| Compound | Space group | Functional | Volume of the unit cell (9 atoms) [Å³] |
|---|---|---|---|
| Ga1 Ir1 O6 Sr1 | P312, trigonal | r2SCAN | 122.9 |